DFT results

Calculations on Hg2SnTe4Zn (space group P3m1, no. 156) with r2SCAN+SOC yield a unit cell volume (Z = 1) of 285.6 Å³.
With PBEsol, we obtain for BeSe5Zn4 (space group I-4, no. 82) a unit cell volume of 422.4 Å³ and a number of atoms in the cell of 20.
With r2SCAN+U, we obtain for LiMnF4 (space group C2/m) a unit cell volume of 129.4 Å³ and a number of formula units Z of 2.
With r2SCAN+rVV10, we obtain for AcBr8InSn2 (space group P-1, no. 2) a unit cell volume (Z = 1) of 444.0 Å³.
Calculations on BaF2HLaO (space group P21/m, no. 11) with r2SCAN+rVV10 yield a unit cell volume of 195.1 Å³ and a number of formula units Z of 2.
Calculations on In3Ir (space group Pnma, no. 62) with r2SCAN+D3(BJ)-ATM yield a unit cell volume of 330.9 Å³ and a number of formula units Z of 4.
Calculations on Hf6MnZn5 (space group Immm, no. 71) with r2SCAN+rVV10 yield a unit cell volume of 410.9 Å³, a number of formula units Z of 2 and a volume per atom of 17.12 Å³.
With rVV10, we obtain for Cl2In2P2Zn (space group R3m, no. 160) a unit cell volume (hexagonal axes, Z = 6) of 1113 Å³ and a volume per atom of 26.49 Å³.
Calculations on CoGa3Zr2 (space group P63/mmc, no. 194) with r2SCAN yield a unit cell volume of 193.9 Å³ and a number of atoms in the cell of 12.
Calculations on Ac5Nb2O12 (space group C2/m) with r2SCAN yield a unit cell volume of 646.4 Å³ and a number of formula units Z of 2.
With r2SCAN, we obtain for Mo3PtSe3STe4 (space group Cm) a unit cell volume of 566.5 Å³, a number of atoms in the cell of 24 and a volume per atom of 23.60 Å³.
Calculations on Al4InSb5 (space group Imm2, no. 44) with PBEsol yield a unit cell volume of 600.7 Å³ and a number of formula units Z of 2.